When La4SbAs2P (space group P2/m) is calculated with r2SCAN+rVV10, the unscreened plasma frequency is 0.53 eV, the rms band velocity at the Fermi level is 3.02 ×10⁵ m/s, the ρλ is 579 ×10⁻¹⁶ Ω m², the minimum plasma frequency is 0.51 eV, the ħω_p (max) is 0.57 eV and the ρλ product along the best axis is 529 ×10⁻¹⁶ Ω m².
We ran r2SCAN on Sc8As3PS4 (space group R-3m) and found that its unscreened plasma frequency is 4.56 eV, its rms band velocity at the Fermi level is 6.38 ×10⁵ m/s, its ρλ is 15.8 ×10⁻¹⁶ Ω m², its minimum plasma frequency is 4.51 eV, its ħω_p (max) is 4.65 eV and its ρλ product along the best axis is 15.4 ×10⁻¹⁶ Ω m².
When the Ta-Nb compound Ta3Nb5 (space group P4/mmm) is calculated with r2SCAN, the unscreened plasma frequency is 8.12 eV, the rms band velocity at the Fermi level is 5.81 ×10⁵ m/s, the ρλ is 4.58 ×10⁻¹⁶ Ω m², the minimum plasma frequency is 7.76 eV, the ħω_p (max) is 8.30 eV and the ρλ product along the best axis is 4.31 ×10⁻¹⁶ Ω m².
We ran r2SCAN on the La-Ir-Pt compound La3IrPt (space group C2/m) and found that its unscreened plasma frequency is 2.51 eV, its rms band velocity at the Fermi level is 3.41 ×10⁵ m/s, its ρλ is 28.1 ×10⁻¹⁶ Ω m², its minimum plasma frequency is 2.31 eV, its ħω_p (max) is 2.73 eV and its ρλ product along the best axis is 24.9 ×10⁻¹⁶ Ω m².
When Mg2GaGe (magnesium gallium germanide) (space group P21/m) is calculated with r2SCAN, the unscreened plasma frequency is 4.91 eV, the rms band velocity at the Fermi level is 9.85 ×10⁵ m/s, the ρλ is 20.9 ×10⁻¹⁶ Ω m², the minimum plasma frequency is 3.84 eV, the ħω_p (max) is 5.86 eV and the ρλ product along the best axis is 15.7 ×10⁻¹⁶ Ω m².
We ran r2SCAN on Ti5Ta5Si6 (titanium tantalum silicide) (space group Amm2) and found that its unscreened plasma frequency is 2.40 eV, its rms band velocity at the Fermi level is 2.20 ×10⁵ m/s, its ρλ is 20.8 ×10⁻¹⁶ Ω m², its minimum plasma frequency is 1.74 eV, its ħω_p (max) is 3.26 eV and its ρλ product along the best axis is 12.4 ×10⁻¹⁶ Ω m².
We ran r2SCAN on the Mg-Rh-Ga compound MgRh2Ga (space group P4/mmm) and found that its unscreened plasma frequency is 5.72 eV, its rms band velocity at the Fermi level is 8.04 ×10⁵ m/s, its ρλ is 12.6 ×10⁻¹⁶ Ω m², its minimum plasma frequency is 5.16 eV, its ħω_p (max) is 5.98 eV and its ρλ product along the best axis is 11.5 ×10⁻¹⁶ Ω m².
We ran r2SCAN on Cu2NiSi (space group I-4m2) and found that its unscreened plasma frequency is 7.31 eV, its rms band velocity at the Fermi level is 7.62 ×10⁵ m/s, its ρλ is 7.10 ×10⁻¹⁶ Ω m², its minimum plasma frequency is 7.05 eV, its ħω_p (max) is 7.81 eV and its ρλ product along the best axis is 6.60 ×10⁻¹⁶ Ω m².
We ran r2SCAN on CuNiIO6 (space group P42nm) and found that its unscreened plasma frequency is 0.30 eV, its rms band velocity at the Fermi level is 1.46 ×10⁵ m/s, its ρλ is 929 ×10⁻¹⁶ Ω m², its minimum plasma frequency is 0.22 eV, its ħω_p (max) is 0.34 eV and its ρλ product along the best axis is 817 ×10⁻¹⁶ Ω m².
We ran r2SCAN on the Zr-Co-Rh-Sn compound ZrCoRhSn (space group F-43m) and found that its unscreened plasma frequency is 1.97 eV, its rms band velocity at the Fermi level is 3.91 ×10⁵ m/s, its ρλ is 49.8 ×10⁻¹⁶ Ω m² and its transport spin polarization is 100 %.
When the Sr-Ca-Sn compound SrCa3Sn12 (space group P4/mmm) is calculated with r2SCAN, the unscreened plasma frequency is 4.72 eV, the rms band velocity at the Fermi level is 9.32 ×10⁵ m/s, the ρλ is 22.3 ×10⁻¹⁶ Ω m², the minimum plasma frequency is 4.70 eV, the ħω_p (max) is 4.74 eV and the ρλ product along the best axis is 22.3 ×10⁻¹⁶ Ω m².
When ScSe (space group Cmcm) is calculated with r2SCAN+rVV10, the unscreened plasma frequency is 3.17 eV, the rms band velocity at the Fermi level is 4.49 ×10⁵ m/s, the ρλ is 23.5 ×10⁻¹⁶ Ω m², the minimum plasma frequency is 1.62 eV, the ħω_p (max) is 3.80 eV and the ρλ product along the best axis is 16.8 ×10⁻¹⁶ Ω m².